DFT results

With r2SCAN, we obtain for S1 V1 (P63/mmc, #194) (at a temperature of 600 K) a phonon thermal conductivity of 10 W/(m·K), a lattice thermal conductivity without isotope scattering of 10 W/(m·K), a lattice thermal conductivity at a crystallite size of 100 nm of 6.7 W/(m·K), a lattice thermal diffusivity of 4.0 mm²/s, a volumetric heat capacity at constant volume of 2.56 MJ/(m³ K) and a heat-capacity-weighted phonon–phonon linewidth in per cent of frequency of 2.0.

With r2SCAN+rVV10, we obtain for Ce1 Se8 Tl3 Y3 (R-3m, #166) a principal EFG component Vzz at the Tl site of -6.14 ×10²¹ V/m², a ηQ(Tl) of 0.05, a principal EFG component Vzz at the Y site of 1.18 ×10²¹ V/m² and a ηQ(Y) of 0.27.